r2SCAN+rVV10 with HSE06 band edges predicts that hexagonal K3As(10-10)/cubic Tl2PtCl6(111) has a valence band offset (K$_{3}$As relative to Tl$_{2}$PtCl$_{6}$) of 1.73 eV and a conduction band offset (K$_{3}$As relative to Tl$_{2}$PtCl$_{6}$) of -0.0981 eV.
PBEsol+DMFT gives manganese aluminum boride MAB phase (Cmmm) (+1.2% equibiaxial strain in (001)) a largest lasting magnetic moment of any d shell in the paramagnetic regime of 0.506 μ_B, a largest instantaneous d-shell moment m$_{inst}$ of 1.886 μ_B and a quasiparticle mass enhancement of 1.657.
DFT (r2SCAN) gives InGaS$_{3}$ (P6$_{1}$) (300 K) a Λ$_{median}$ of heat-carrying phonons of 120 nm, a median group speed of heat-conducting phonon modes of 2.0 km/s and a thermal-conductivity-weighted median phonon lifetime of 57 ps.
SevenNet-l3i5 (machine-learned potential) gives Nb5Cr (Cmmm) (-3.6% biaxial strain in the (010) plane, other dimensions held) (remark: without LO-TO splitting) a highest-frequency Γ mode without LO–TO splitting of 275 cm^-1.
r2SCAN+rVV10 gives Y$_{4}$BiTe$_{2}$Se (P2/m) an Y 4d contribution to N(E$_{F}$) in states per eV per Y atom of 0.72, a Bi 6s contribution to N(E$_{F}$) in states per eV per Bi atom of 0.006, a Bi 6p contribution to N(E$_{F}$) in states per eV per Bi atom of 0.088, a Te 5s contribution to N(E$_{F}$) in states per eV per Te atom of 0.005, a Te 5p contribution to N(E$_{F}$) in states per eV per Te atom of 0.078 and a Se 4p contribution to N(E$_{F}$) in states per eV per Se atom of 0.040.
DFT (r2SCAN) gives Hf$_{5}$Ga$_{3}$ deposited on Ga$_{2}$AsSb(110) a γ$_{int}$ of 0.15 J/m².
MS1 gives the (010) Mg$_{2}$Pb$_{2}$Se$_{3}$Te surface (P1) (4.2 Å slab) a CBM depth below vacuum of 2.97 eV.
DFT (r2SCAN) gives Ca$_{2}$NiPd$_{3}$Ga$_{4}$ (P$\bar{4}$m2) a mean atoms-in-molecules (AIM) basin volume for Ca of 13.8 Å³, a mean atoms-in-molecules (AIM) basin volume for Ni of 16.6 Å³, a mean atoms-in-molecules (AIM) basin volume for Pd of 23.3 Å³ and a mean atoms-in-molecules (AIM) basin volume for Ga of 17.0 Å³.
DFT (r2SCAN) gives CoAl3 (C2/m) a resistivity–mean free path product along the worst axis of 64.0 ×10⁻¹⁶ Ω m².
r2SCAN+rVV10 shifted to the HSE06 gap predicts that C12H12F12 (P-1) has a real part of the refractive index at 589 nm with the electric field 42° off the b axis of 1.50, a refractive index approximately perpendicular to (001) at a wavelength of 589 nm of 1.50 and a 589 nm refractive index along an indicatrix axis inclined at 44° to a of 1.51.
BLYP predicts that Sr$_{2}$HfZrP$_{4}$ (P2/m) has an E$_{f}$ of -1.35 eV atom⁻¹.
DFT (r2SCAN) predicts that Ca6PN2Br3 (C2/m) has a calculated minimum vertical gap between the valence and conduction bands of 2.42 eV.